{"formula": "Gd3MnGaS7", "sg": "P63", "xc": "r²SCAN", "site-averaged gadolinium spin moment (each site's share of the whole spin) [μ_B]": 6.99, "site-averaged manganese spin moment (each site's share of the whole spin) [μ_B]": 4.76}